Simulation summary

* orthorhombic PuCoGeH$_{2}$ (space group Cmcm): r2SCAN absolute local spin moment on Pu including SOC 4.02 μB, absolute local spin moment on Co including SOC 0.94 μB, total m$_{s}$ (with SOC) 5.77 μB per formula unit
* monoclinic PtIr$_{2}$(NH$_{3}$)$_{10}$Cl$_{10}$ (space group C2/m): r2SCAN+rVV10 calculated minimum direct energy gap 0.73 eV, calculated E$_{g}$^SOC 0.51 eV